First-principles data

At the r2SCAN+rVV10 level, glassy Ge₁₄Sb₃₃Se₅₃ (remark: a learned potential made the glass) shows an ion-clamped dielectric constant of 11.3 and a static dielectric constant of 24.9.

At the r2SCAN+rVV10 level, glassy Al₀.₈₂Hf₀.₁₈OxNy (N/(N+O) = 0.48) (remark: a learned potential made the glass) shows an ion-clamped dielectric constant of 4.02 and a static dielectric constant of 11.7.

At the r2SCAN+rVV10 level, amorphous Ta58Y31Hf11 oxide (remark: a learned potential made the glass) shows an ion-clamped dielectric constant of 4.25 and a static dielectric constant of 22.1.

According to r2SCAN+rVV10, amorphous Si50N34H16 at 2.310 g/cm³ (remark: a learned potential made the glass) has an ion-clamped dielectric constant of 6.67 and a static dielectric constant of 9.70.